Crystal & Symmetry & Case & Functional & Remark & Result & measured \\
\hline
D019 Fe$_3$Ga & - & -2% uniaxial strain parallel to [0001] & LDA & - & DOS within ~0.2 eV of E$_F$ 0.864 states/eV per atom; electron spin polarization in an energy window around E$_F$ 23.22 %; maximum spin magnetic moment on a single atom 1.960 μB; energy relative to the unstrained structure 4.320 meV per atom; longitudinal stress in uniaxial tension (+) or compression (−) -6.465 GPa & unstrained Fe3Ga (Fm-3m): ordered moment = 1.5 μB (for Fe, 298 K, site A) \\
IrNO$_2$F$_6$ & Cmmm & - & LDA & - & DOS within ~0.2 eV of E$_F$ 0.704 states/eV per atom; electron spin polarization in an energy window around E$_F$ -99.85 %; maximum spin magnetic moment on a single atom 1.165 μB & - \\
RhPd(11$\bar{2}$0) slab & P3m1 & 9.5 Å thin film & HSE06 & - & DOS within ~0.2 eV of E$_F$ 0.936 states/eV per atom & - \\
Ti4PdInC2 & P-6m2 & - & HSE03 & - & DOS within ~0.2 eV of E$_F$ 0.571 states/eV per atom & - \\
NbPt$_2$Se$_3$Te$_3$ & Cm & at 4 GPa & HSE06 & doubtful: the average over energy may be far from the value at the Fermi level itself, and can even change the other way & DOS within ~0.2 eV of E$_F$ 0.379 states/eV per atom & - \\
MgCdSn$_2$O$_4$ & Cmmm & - & PBEsol & - & DOS within ~0.2 eV of E$_F$ 0.219 states/eV per atom & - \\
IrCo$_2$PtSi$_4$ & Pmmm & - & MVS & - & DOS within ~0.2 eV of E$_F$ 0.362 states/eV per atom; electron spin polarization in an energy window around E$_F$ -0.98 %; maximum spin magnetic moment on a single atom 0.924 μB & - \\
Nb$_2$Se & P4/nmm & free-standing 2D crystal, 3 ML & HSE06+D3(BJ) & - & DOS within ~0.2 eV of E$_F$ 0.433 states/eV per atom & - \\
Ti$_3$PbO & Pm$\bar{3}$m & - & r2SCAN & - & DOS within ~0.2 eV of E$_F$ 0.660 states/eV per atom; electron spin polarization in an energy window around E$_F$ -1.58 %; maximum spin magnetic moment on a single atom 1.044 μB & - \\
Heusler Co$_2$MnGa & - & - & LDA & - & DOS within ~0.2 eV of E$_F$ 0.573 states/eV per atom; mean Fermi speed 1.851 10⁵ m/s; electron spin polarization in an energy window around E$_F$ 78.01 %; maximum spin magnetic moment on a single atom 2.698 μB & ordered moment = 3 μB (L21, for Mn) \\
NaMgLa$_2$ & Pmm2 & - & MS0 & - & DOS within ~0.2 eV of E$_F$ 0.889 states/eV per atom; mean Fermi speed 3.822 10⁵ m/s & - \\
MnFe$_5$Cd$_4$ & P4/mmm & - & HSE12 & - & DOS within ~0.2 eV of E$_F$ 0.268 states/eV per atom; electron spin polarization in an energy window around E$_F$ -20.82 %; maximum spin magnetic moment on a single atom 3.591 μB & - \\